Computed values

formula, symmetry, method, result
TiRuAl2, P4/mmm, DFT-LDA, unit cell volume 57.07 Å³; number of atoms in the cell 4
tetragonal CaPbTe2, #123, DFT (PBE), cell volume V (4 atoms) 136.9 Å³
cubic Pb (lead), #225, r2SCAN meta-GGA, unit cell volume (4 atoms) 124.8 Å³; volume per atom 31.19 Å³
tetragonal Mg2ScPd3, #123, r2SCAN meta-GGA, unit cell volume (6 atoms) 99.07 Å³
tetragonal BaCaZn, #129, PET-OMAD-S (machine-learned potential), volume of the unit cell 204.7 Å³; number of atoms in the cell 6
monoclinic AlIn2BNP3, #8, r2SCAN meta-GGA, conventional cell volume 287.2 Å³; number of formula units Z 2
Sr2AgZn, P4/mmm, DFT (PBEsol), unit cell volume (4 atoms) 112.4 Å³
monoclinic LuAsS2, #8, r2SCAN meta-GGA, volume of the unit cell (16 atoms) 418.2 Å³